First-principles data

| formula | symmetry | case | method | remark | result | measured |
|---|---|---|---|---|---|---|
| AlGa7Sb8 | F-43m, no. 216 | negative charge carriers (e⁻) | HSE06 + SOC | - | Seebeck coefficient at 300 K (doping 1e+18 per cm³) -223 μV/K; Seebeck coefficient at 300 K (doping 1e+19 per cm³) -169 μV/K; Seebeck coefficient at 300 K (doping 1e+20 per cm³) -70 μV/K | - |
| FePdIrO6 | P-31c | - | r²SCAN+U | - | mean Bader charge (Fe) 1.95 e; mean Bader charge (Pd) 1.48 e; mean Bader charge (Ir) 2.10 e; mean Bader charge (O) -0.92 e | - |
| In2RhY | Cmcm, no. 63 | - | r²SCAN | - | field gradient Vzz (Y) 8.08 ×10²¹ V/m²; field gradient's asymmetry (Y) 0.85; field gradient Vzz (Rh) 4.70 ×10²¹ V/m²; field gradient's asymmetry (Rh) 0.90; field gradient Vzz (In) 8.70 ×10²¹ V/m²; field gradient's asymmetry (In) 0.24 | - |
| Sr2GeSe4(010)/Cu2O(110) | - | - | r²SCAN+rVV10 | - | work of separation 1.13 J/m²; shortest distance across 2.25 Å; interface dipole -1.38 eV | - |
| NiTlCsI4 | P21/m, no. 11 | - | r²SCAN+U+rVV10 | - | energy above hull 31 meV/atom; density 5.31 g/cm³; formation energy with spin-orbit coupling -0.777 eV/atom | - |
| Mg2Li2RbCsO4 | Cm, no. 8 | - | MACE-MPA-0+D3(BJ) (machine-learned potential) | - | elastic Debye temperature 305.2 K | - |
| MoGd6O12 | R-3, no. 148 | at 600 kelvin | r²SCAN | - | cubic forces at classical thermal displacements percent of harmonic 22; four phonon percent of heat carrying phonons scattering 13; tunnelling percent of conductivity 34 | - |
| Ga2S3 | P21/c, no. 14 | - | r²SCAN | - | energy above hull 58 meV/atom; cohesive energy 3.66 eV/atom; density 3.33 g/cm³ | Ga2S3 (Cc): cohesive energy = 3.92 eV per atom (heats of formation); Ga2S3 (monoclinic, wurtzite superstructure, Cc): density = 3.77 g/cm³ |
| GaAlSe5 | I-4, no. 82 | - | MACE-MPA-0 (machine-learned potential) | - | lowest optical phonon at the zone centre (negative if imaginary) -42.14 cm⁻¹ | - |
| P6/mmm TiB2(10-12) on P42/mnm SnO2(100) | - | - | r²SCAN+rVV10 | this method failed a lab check: work of separation | work of separation 3.99 J/m² | - |
| GdPdP | P63/mmc | - | r²SCAN | - | highest phonon frequency 353 cm-1; mean phonon frequency 157 cm-1; Debye temperature of the mean phonon frequency 301 K; widest phonon gap 104 cm-1; zero point energy 29.2 meV/atom; isochoric specific heat at 298 K 0.239 J/(g K) | - |
| Ti4S2Se5Te | P3m1, no. 156 | with the lattice vectors of Zr4S2Se5Te | optPBE-vdW | - | reflectance at 589 nm 34.64 %; refractive index at 589 nm 2.591; extinction coefficient at 589 nm 1.721; refractive index at 193 nm 1.109; extinction coefficient at 193 nm 1.063 | - |
| Sn2SrO3 | Pcca, no. 54 | - | r²SCAN+rVV10 and r²SCAN | - | strongest infrared line 477 cm-1; strongest infrared line's intensity 848 km/mol; total infrared intensity 3651 km/mol; highest polar longitudinal frequency 567 cm-1 | - |
| Ni5MnS | P4/mmm, no. 123 | - | r²SCAN | metallic, and in good metals electrons carry most of the heat | bulk over shear modulus 2.25; longitudinal sound speed 6.00 km/s; transverse sound speed 3.17 km/s; mean sound speed 3.54 km/s; Debye temperature 467 K; minimum lattice thermal conductivity 1.3 W/(m K) | - |
| NaGaCr2O8 | C2/m | - | r²SCAN | - | electron Frohlich coupling 4.03; electron polaron binding 246 meV; electron polaron mass 6.9 m_e; mean longitudinal polar phonon 58 meV | - |
| Li3Cs2I5 | C2/m, no. 12 | Te_I center (3-fold site), Te doping level: 20% | r²SCAN | - | net spin moment of the cell 1 μB; largest spin moment on one atom 0.490 μB | - |